Ga₇N₂P₂As₃ (R3m, rhombohedral), +1.5% biaxial strain in the (0001) plane, other dimensions held by DFT-r2SCAN => calculated E_gap 0.00 eV
CaSc4Se5 (C2/m) by DFT-HSE06 => calculated E_gap 0.00 eV
AlB₅N₆ (P3m1, trigonal), +2.25% biaxial strain in the (0001) plane, other dimensions held by optB86b-vdW => calculated E_gap 3.86 eV
C₇H₃Li₂NO₄ (C2/c, monoclinic) by DFT-HSE06 => calculated E_gap 4.75 eV
Ac₂NiNpO₈ (P1̄, triclinic) by r2SCAN+U => calculated E_gap 0.92 eV
Ti4S3O3 (C2) by DFT-HSE06 (remark: doubtful) => calculated E_gap 1.39 eV
La3NI3 (P21/m) by r2SCAN+rVV10 => calculated E_gap 0.00 eV
HfTa₂Ge₂Si₄ (C222, orthorhombic) by OFR2 => calculated E_gap 0.00 eV
In₅P₄Sb (Cm, monoclinic) by r2SCAN+D3(BJ) => calculated E_gap 0.50 eV
Mn₄Pt₂CuAg (C222, orthorhombic), +2% biaxial strain in the (001) plane by HISS => calculated E_gap 0.00 eV
RbBeCrS₃ (Cmcm, orthorhombic) by DFT-HSE06 => calculated E_gap 2.36 eV
K₅RbTe₂F₂ (I4/mmm, tetragonal) by DFT-r2SCAN => calculated E_gap 3.00 eV
MnP₄O₁₂ (P2₁, monoclinic) by DFT-HSE06 => calculated E_gap 2.69 eV
Mg2AuAg (Fm-3m), (110) surface, 13.9 Å film by vdW-DF-cx => calculated E_gap 0.00 eV
Hf₄VN₄ (I4/m, tetragonal) by DFT-r2SCAN => calculated E_gap 0.00 eV
K₃Nb₈O₂₁ (P6₃/mcm, hexagonal) by DFT-HSE06 => calculated E_gap 0.00 eV
hcp Al (P63/mmc), (10-11) surface, 15.3 Å film by DFT-HSE06 => calculated E_gap 0.00 eV [expt.: bulk Al (Fm-3m): band gap = 0 eV (a metal, no gap)]
BiSb₃O₆ (Pc, monoclinic) by DFT-PBEsol => calculated E_gap 2.02 eV
SrPbO2 (P21/m) by DFT-HSE06 => calculated E_gap 3.18 eV
MgCd2ZnTe4 (I-4) by DFT-HSE06 => calculated E_gap 2.06 eV
Ag₂(NO₃)Br (Pnma, orthorhombic) by DFT-r2SCAN => calculated E_gap 2.07 eV
CePt2Zn3 (P6/mmm), -3% biaxial strain in the (0001) plane, other dimensions held by DFT-PBEsol => calculated E_gap 0.00 eV
Ti₁₀Ga₃Sb₃ (Fmm2, orthorhombic) by DFT-r2SCAN => calculated E_gap 0.00 eV
MgRh₃O₆ (P2/m, monoclinic) by DFT-HSE06 => calculated E_gap 0.00 eV